First-principles data

ZrPtS2Se2 in P-3m1 | r2SCAN+rVV10 | cell volume V (Z = 1): 134.9 Å³
Nb2Sn2TeS5Se2 in No. 8 | r2SCAN+rVV10 | cell volume V: 583.1 Å³ | number of atoms in the cell: 24
MnPtO3 in No. 148 | DFT-HSE06 | cell volume V (hexagonal axes, 30 atoms): 341.4 Å³ | volume per atom: 11.38 Å³
Ag2CdGeS4 in No. 111 | DFT-r2SCAN | cell volume V: 184.4 Å³ | number of atoms in the cell: 8 | volume per atom: 23.05 Å³
uranium tetraboride in No. 127 | vdW-DF2 | cell volume V (Z = 4): 208.0 Å³
SrLaAg2As2 in No. 164 | r2SCAN+SOC | cell volume V (Z = 1): 146.9 Å³
Si4Ge3Sn in Pm | optB88-vdW | cell volume V (8 atoms): 186.3 Å³
Rh3Pt4 in No. 69 | DFT-r2SCAN | cell volume V: 409.4 Å³ | number of atoms in the cell: 28
1T-titanium(IV) sulfide | DFT (LDA) | cell volume V: 52.12 Å³ | number of atoms in the cell: 3 | volume per atom: 17.37 Å³
Ba4Bi3F17 in No. 148 | PBE0 | cell volume V (hexagonal axes, 144 atoms): 2278 Å³ | volume per atom: 15.82 Å³
NaCaBr3 in R-3 | r2SCAN+rVV10 | cell volume V (hexagonal axes, 30 atoms): 914.7 Å³
C26H10F4S4 in P21/c | rev-vdW-DF2 | cell volume V: 984.4 Å³ | number of formula units Z: 2